{"compound": "orthorhombic Hg2MgSeTe2", "space_group": "Imm2", "system": "at 3 GPa", "method": "r2SCANh+SOC", "theoretical smallest direct gap [eV]": 0.747}
{"compound": "RbBaMnS4", "space_group": "P21/m", "method": "r2SCAN+rVV10", "energy above the ground-state hull [meV/atom]": 72, "cohesive energy [eV atom⁻¹]": 4.03, "ρ [g/cm^3]": 3.50}
{"compound": "rhombohedral La3PrZr4O14", "space_group": "R-3m", "method": "DFT (r2SCAN)", "formation enthalpy [eV atom⁻¹]": -3.78}
{"compound": "LaMg2Sn2", "space_group": "I4/mmm", "method": "DFT (r2SCAN)", "400–700 nm absorption cross section per volume of a sphere in water in the small-particle limit [μm²/μm³]": 15, "700–1350 nm absorption cross section per volume of a sphere in water in the small-particle limit [μm²/μm³]": 5.2}
{"compound": "orthorhombic SrCuO2", "method": "DFT (r2SCAN)", "atomic volume [Å^3/atom]": 14.2}
{"compound": "rhombohedral Sc2TiVO6", "space_group": "R3", "method": "r2SCAN+U and HSE06", "remark": "signs depend on the cell's orientation", "piezoelectric constant e11 [C/m²]": -0.03, "piezoelectric constant e14 [C/m²]": 0.22, "piezoelectric constant e15 [C/m²]": 0.10, "piezoelectric constant e22 [C/m²]": 0.02, "piezoelectric constant e31 [C/m²]": 0.29, "piezoelectric constant e33 [C/m²]": 1.09}
{"compound": "GaAsSSe3", "space_group": "P1", "method": "DFT (r2SCAN)", "theoretical band gap [eV]": 1.30}
{"compound": "monoclinic MgAg6Ga2", "space_group": "C2/m", "method": "DFT (r2SCAN)", "C46 [GPa]": -2.4}